Simulation summary

tetragonal CaRhAs (calcium rhodium arsenide) (I4/mmm)
functional: r2SCAN
reflectance (450 nm): 41 %
reflectance (550 nm): 44 %
reflectance (633 nm): 42 %
reflectance (650 nm): 43 %

monoclinic FePd₃Ni₂ intermetallic (P2/m)
functional: r2SCAN
volume: 13.1 Å³/atom

Zr2S3Se (C2/m), sheet, 2 layers
functional: r²SCAN+D3(BJ)
cleavage energy: 0.33 J/m2

monoclinic PuSb₃ (plutonium antimonide) (C2/m), (110)-oriented surface
functional: r2SCAN
surface energy: 0.33 J/m2

cubic PtCu₃ intermetallic (Pm-3m)
functional: HSE06
calculated band gap: 0.00 eV
experiment: band gap 0 eV (ordered L1_2, metallic, no gap)

orthorhombic Ac2 S1 Te2 (Cmc2₁)
functional: r²SCAN+rVV10
hole mass (along c): 1.0 m_e
hole mass (along a): 1.3 m_e
hole mass (along b): 7.6 m_e

CsTl2In3F12 (R-3m)
functional: HSE06
calculated band gap: 5.29 eV

LaCuTeS (P21/c), holes
functional: HSE06 + SOC
Seebeck coefficient at 900 K (doping 1e+18 per cm³): 507 μV/K
Seebeck coefficient at 900 K (doping 1e+19 per cm³): 393 μV/K
Seebeck coefficient at 900 K (doping 1e+20 per cm³): 218 μV/K
Seebeck coefficient at 900 K (doping 1e+21 per cm³): 81 μV/K

cuprite Cu₂O (Pn-3m), Al interstitial migration, q=+3
functional: r2SCAN
remark: r2SCAN's barrier changed by +0.39 eV from the smaller supercell to the larger, so it may not be converged in the cell's size; The lowest form's or the saddle's largest moves, in the smaller cell and then in HSE06, add up to over 0.8 Å, so HSE06's value is less sure
migration barrier (in all three dimensions): 0.96 eV

InAl3Sb4 (Pmc21)
functional: DD-r²SCANH with spin-orbit coupling
excess of the least direct gap over the band gap by DD-r2SCANH: 0.00 eV

orthorhombic Ta₂Pd₈Al intermetallic (Immm)
functional: r2SCAN
mean Bader basin volume (Ta): 13.1 Å³
mean Bader basin volume (Pd): 17.3 Å³
mean Bader basin volume (Al): 5.6 Å³

tetragonal La₂Ir₄Sn₃Ge (lanthanum iridium tin germanide) (P-4m2)
functional: r2SCAN
plasma frequency: 3.50 eV
rms Fermi velocity: 4.33 ×10⁵ m/s
resistivity times mean free path: 18.7 ×10⁻¹⁶ Ω m²
lowest plasma frequency: 1.87 eV
highest plasma frequency: 4.08 eV
resistivity times mean free path along best axis: 14.0 ×10⁻¹⁶ Ω m²